Calculated properties

| Formula | Space group | Theory | Heat capacity at constant pressure at 300 K by r2SCAN [J/(mol K)] | lab value |
|---|---|---|---|---|
| monoclinic ScSbO4 | P2/c | r2SCAN, quasi-harmonic to first order, at constant pressure, with the electrons' part, if any | 110.4 | - |
| tetragonal Nb2Pt | P4_2/mnm | r2SCAN, quasi-harmonic to first order, at constant pressure, with the electrons' part, if any | 74.1 | - |
| LN-type zinc tin trioxide (ZnSnO3) | - | r2SCAN, quasi-harmonic to first order, at constant pressure, with the electrons' part, if any | 98.5 | - |
| Ni2SbTe | P-6m2 | r2SCAN, quasi-harmonic to first order, at constant pressure, with the electrons' part, if any | 100.4 | - |
| monoclinic Al10Si2O19 | Pm | r2SCAN, quasi-harmonic to first order, at constant pressure, with the electrons' part, if any | 487 | - |
| Zr15WO9N16 | R3 | r2SCAN, quasi-harmonic to first order, at constant pressure, with the electrons' part, if any | 775 | - |
| tetragonal diplatinum silicide (Pt2Si) | - | r2SCAN, quasi-harmonic to first order, at constant pressure, with the electrons' part, if any | 70.5 | - |
| orthorhombic NiZn2 | Cmmm | r2SCAN, quasi-harmonic to first order, at constant pressure, with the electrons' part, if any | 74.1 | - |
| fcc aluminium (Al) | - | r2SCAN, quasi-harmonic to first order, at constant pressure, with the electrons' part, if any | 23.4 | heat capacity 24.3 J/(mol K) (300 K) |
| monoclinic Bi2In4S9 | P2_1/m | r2SCAN+rVV10, quasi-harmonic to first order, at constant pressure, with the electrons' part, if any | 348 | - |
| rhombohedral Al6MoO12 | R-3 | r2SCAN, quasi-harmonic to first order, at constant pressure, with the electrons' part, if any | 329 | - |
| orthorhombic Be4SiO6 | C222 | r2SCAN, quasi-harmonic to first order, at constant pressure, with the electrons' part, if any | 147 | - |
| LaMnAsO6 | P312 | r2SCAN, quasi-harmonic to first order, at constant pressure, with the electrons' part, if any | 162.9 | - |
| orthorhombic La2OTe2 | Ibam | r2SCAN, quasi-harmonic to first order, at constant pressure, with the electrons' part, if any | 121.0 | - |
| Hg3BeS4 | I-42m | r2SCAN, quasi-harmonic to first order, at constant pressure, with the electrons' part, if any | 180.0 | - |
| hexagonal GaTi3N2 | P6_3/mmc | r2SCAN, quasi-harmonic to first order, at constant pressure, with the electrons' part, if any | 121.8 | - |